Simulation summary

At the r2SCAN+rVV10 level, LiTlSr2Br6 in R3, No. 146 shows a mean Bader charge on lithium atoms of 0.92 e, a mean Bader charge on thallium atoms of 0.66 e, a mean Bader charge on strontium atoms of 1.60 e and a mean Bader charge on bromine atoms of -0.80 e.
According to DFT (r2SCAN), Ir2Ta9S6 in P-62m, No. 189 has a mean Bader charge on iridium atoms of -2.16 e, a mean Bader charge on tantalum atoms of 1.28 e and a mean Bader charge on sulfur atoms of -1.20 e.